Calculated properties

| Formula | Space group | Theory | Bulk elastic modulus [GPa] | experiment |
|---|---|---|---|---|
| BaCa2Pd9 | R-3m | r2SCAN | 109 | - |
| Ge3N4 | P31c | r2SCAN | 186 | bulk modulus = 178 GPa (α) |
| LaAuAl | Pnma | r2SCAN | 67 | - |
| wurtzite InN | P63mc | r2SCAN | 140 | bulk modulus = 144 GPa (wurtzite, X-ray diffraction) |